{"formula": "GaFeBa₂F₉", "sg": "P2₁, No. 4", "xc": "PBE+U", "unit-cell volume [Å³]": 405.6, "number of formula units Z": 2}